According to r2SCAN+rVV10, AgMg2AlTe4 [I-42m] has a calculated band gap of 2.31 eV.

Experimentally, SrCu2GeS4 (trigonal) has a band gap of 2.8 eV. According to DFT-HSE06, SrCu2GeS4 [P3221] has a calculated band gap of 2.39 eV.

At the DFT-HSE06 level, FeGe(BO3)2 [P-1] shows a calculated band gap of 3.94 eV.

According to DFT-HSE06, Li2CaCeBr8 [P-1] has a calculated band gap of 2.25 eV.

According to DFT-HSE06, NiSbAs [P21/c] has a calculated band gap of 0.00 eV.

At the SCAN0 level, BaAuO2 [C2/m] shows a calculated band gap of 3.79 eV.

At the MS2 level, RbLi2VO4 [I-42m] shows a calculated band gap of 3.86 eV.

At the DFT-HSE06 level, BaAl2Ti2O8 [P-3] shows a calculated band gap of 6.57 eV.